[PET-OMat-S (machine-learned potential)] CrFe4Co (F-43m, #216): unit cell volume = 279.9 Å³, number of formula units Z = 4, volume per atom = 11.66 Å³
[PBEsol] CuV2O6 (P-1, #2): unit cell volume (Z = 1) = 113.4 Å³
[PBE] Cu (Fm-3m, #225): unit cell volume = 48.05 Å³, number of atoms in the cell = 4
[r2SCAN] Ir5Ru3 (P4/mmm, #123): unit cell volume = 111.5 Å³, number of formula units Z = 1, volume per atom = 13.93 Å³
[r2SCAN] Cs3K3As2 (R-3m): unit cell volume (hexagonal axes) = 1241 Å³, number of atoms in the cell = 24, volume per atom = 51.73 Å³
[r2SCAN] La5InGa2 (I4/mcm, #140): unit cell volume (32 atoms) = 1009 Å³
[PBEsol] Al3N2P (Cmc21, #36): unit cell volume (24 atoms) = 312.0 Å³
[PBEsol] InAs (P4/mmm, #123): unit cell volume = 46.06 Å³, number of formula units Z = 1
[GFN1-xTB (tight binding)] cubic AlP: unit cell volume (8 atoms) = 172.0 Å³
[RPBE] Na2B8O13 (P21/c, #14) (remark: it relaxed far from the starting structure): unit cell volume (Z = 4) = 1097 Å³, volume per atom = 11.92 Å³
[SevenNet-l3i5 (machine-learned potential)] BaAg2VSe2S2 (C2, #5): unit cell volume (Z = 2) = 415.7 Å³
[MACE-MPA-0 (machine-learned potential)] Ba4BiP (Cmcm, #63): unit cell volume = 979.8 Å³, number of formula units Z = 4
[r2SCAN] Ca3Zn4Ga7 (Immm): unit cell volume (Z = 2) = 526.4 Å³
[r²SCAN+rVV10] Mg2Rh3Sb2 (R3m, #160): unit cell volume (hexagonal axes, 21 atoms) = 359.9 Å³, volume per atom = 17.14 Å³
[MACE-MPA-0 (machine-learned potential)] Zn4TaNbO9 (P3c1): unit cell volume = 344.8 Å³, number of formula units Z = 2
[PET-OMat-S (machine-learned potential)] MgTaN2 (R-3m, #166): unit cell volume (hexagonal axes, Z = 3) = 126.7 Å³
[HSE06] Sr3Lu2O5Te (P4/mmm, #123): unit cell volume = 209.3 Å³, number of formula units Z = 1, volume per atom = 19.03 Å³
[r²SCAN+rVV10] CaLa5Te8 (I-4, #82): unit cell volume (28 atoms) = 899.1 Å³
[r2SCAN] Ni3PtSi4 (Pmm2): unit cell volume = 97.44 Å³, number of atoms in the cell = 8
[r²SCAN+D3(BJ)] CsZnSbBr6 (P312, #149): unit cell volume = 343.7 Å³, number of formula units Z = 1
[WC] PbHgS2 (P3m1, #156): unit cell volume (4 atoms) = 105.6 Å³
[PBEsol] Co3Pd2 (C2/m, #12): unit cell volume = 122.4 Å³, number of formula units Z = 2, volume per atom = 12.24 Å³
[PBEsol] zinc-blende HgTe: unit cell volume (8 atoms) = 276.2 Å³, volume per atom = 34.52 Å³
[PBEsol] tetragonal BiOCl (P4/nmm, #129): unit cell volume = 110.9 Å³, number of atoms in the cell = 6